DFT results

We ran r²SCAN + spin-orbit coupling on Cl4 Fr1 Li3 (Cmcm, #63) and found that its valence-band spin-splitting energy is 0.00 meV, its linear spin-splitting coefficient for holes is 0.00 eV Å, its magnitude of the conduction-band spin splitting is 0.00 meV and its conduction band spin splitting parameter α_c is 0.00 eV Å.